Simulation summary

Within DFT (r2SCAN), the (011) facet of orthorhombic Ta2Hf2Y3LaN10 (#38) is found to have a surface formation energy of 1.65 J/m^2.
Within DFT (r2SCAN), the (11-1) facet of monoclinic AlLiH4 (#14) is found to have a surface formation energy of 0.44 J/m^2.
Within mBEEF, the (110) facet of tetragonal Ag2ScY3 (#123) (film thickness 7.5 Å) (remark: doubtful: it includes the strain energy of another functional's geometry) is found to have a surface formation energy of 0.97 J/m^2.
The (010) facet of triclinic Hg2Cd3STe4 (#1) (film thickness 9.0 Å) was studied in r2SCAN+SOC (remark: doubtful: it includes the strain energy of another functional's geometry), where its surface formation energy equals 0.22 J/m^2.
The (111) surface of Na4CdOF4 (P4/mmm) was studied in DFT (r2SCAN), where its surface formation energy equals 0.53 J/m^2.
Within DFT (r2SCAN), the (10-11) facet of rhombohedral GaCu2Sr (#166) (top layer half a layer of Ga, then Cu) is found to have a surface formation energy of 1.16 J/m^2.
Within DFT (r2SCAN), the (100) facet of orthorhombic RuHoSi (#62) (top layer Ho, then Ru) is found to have a surface formation energy of 1.88 J/m^2.
The (110) facet of monoclinic Hf2Se3 (#9) was studied in DFT (r2SCAN), where its surface formation energy equals 0.69 J/m^2.
Within DFT (r2SCAN), the (101) facet of monoclinic In5Pd7 (#12) is found to have a surface formation energy of 0.84 J/m^2.
Within DFT (PBEsol), the (110) facet of tetragonal In5NiRh4 (#123) (film thickness 8.8 Å) is found to have a surface formation energy of 1.30 J/m^2.
The (110) facet of orthorhombic Al3IrHf2 (#40) was studied in DFT (r2SCAN), where its surface formation energy equals 2.18 J/m^2.
The (110) facet of tetragonal TiZrN2 (#123) (top layer TiZrN2, then TiZrN2) was studied in DFT (r2SCAN), where its surface formation energy equals 1.45 J/m^2.
Within DFT (r2SCAN), the (100) facet of tetragonal CdCaSi2P4 (#82) is found to have a surface formation energy of 0.82 J/m^2.
Within DFT (r2SCAN), the (10-17) facet of rhombohedral GaAgS2 (#166) (remark: perhaps lowered by a distortion) is found to have a surface formation energy of 0.24 J/m^2.
Within DFT (r2SCAN), the (100) surface of GaB2P3 (Imm2) (8.4 Å film) is found to have a surface formation energy of 1.21 J/m^2.
The (110) facet of orthorhombic RuSi2 (#64) (top layer Si, then Si and Si) was studied in DFT (r2SCAN), where its surface formation energy equals 1.60 J/m^2.
The (100) facet of orthorhombic Bi2Se3 was studied in r2SCAN+rVV10, where its surface formation energy equals 0.25 J/m^2.
The (10-10) surface of MnAl5 (P-62m) (12.1 Å film) was studied in PET-OMat-S (machine-learned potential), where its surface formation energy equals 1.19 J/m^2.
The (111) facet of tetragonal SnAu2Sc2 (#127) was studied in DFT (r2SCAN), where its surface formation energy equals 1.20 J/m^2.
The (001) facet of orthorhombic MnCaO3 (#62) was studied in r2SCAN+U, where its surface formation energy equals 1.40 J/m^2.
The (101) surface of Li2PrAlO4 (I-42m) was studied in DFT (LDA), where its surface formation energy equals 1.56 J/m^2.
The (10-12) surface of CaAg2Te2 (P-3m1) was studied in r2SCAN+rVV10, where its surface formation energy equals 0.45 J/m^2.
Within r2SCAN+U, the (01-15) facet of rhombohedral Ni2Cu3K2F15 (#166) is found to have a surface formation energy of 0.52 J/m^2.
Within DFT (r2SCAN), the (211) facet of tetragonal Ni4Sc4Ge7 (#139) (spin polarization neglected) is found to have a surface formation energy of 1.37 J/m^2.